First-principles data

* Cs2BaSrBi2 (space group P-4m2): r2SCAN+rVV10 cell volume 309.4 Å³, number of formula units Z 1